Simulation summary

[DFT (LDA)] InVO4 (indium vanadate) (Cmcm): cell volume V = 316.8 Å³, number of formula units Z = 4